DFT results

Q: What does LDA give for PbPd3Se4 [Pmmm, No. 47]?
A: The conventional cell volume (8 atoms) is 186.8 Å³.

Task: estimate the GGA-PBE result for Rb2AuMnCl6 [P-3m1, No. 164].
Answer: conventional cell volume (Z = 1) 283.6 Å³

Task: estimate the PET-OMAD-S (machine-learned potential) result for Au3InSnBi [R3, No. 146].
Answer: conventional cell volume (hexagonal axes) 405.5 Å³ and number of atoms in the cell 18

Task: estimate the r2SCAN+rVV10 result for Rb2Ca3Si4Te4O24 [R-3, No. 148].
Answer: conventional cell volume (hexagonal axes) 1379 Å³ and number of formula units Z 3